Computed values

Formula & Symmetry & Case & Method & Result \\
\hline
rhombohedral In3RuMg2 & #166 & - & r2SCAN & density of states within about 0.4 eV of the Fermi level 0.397 states/eV per atom; highest zone-centre vibration of the computed cell 264.9 cm⁻¹ \\
trigonal Cm2CCl2 & #164 & - & HSE06 & calculated least direct gap 0.43 eV \\
orthorhombic BiBaS3 & #19 & - & r2SCAN+rVV10 & energy above hull 2 meV/atom; cohesive energy 4.07 eV/atom; density 5.37 g/cm³; formation energy with spin-orbit coupling -1.210 eV/atom \\
Ni2W(CN)8 & I4/mcm & (101) surface, ending in C over C (out of CN), N (out of CN) and N & r2SCAN & surface energy 0.61 J/m2 \\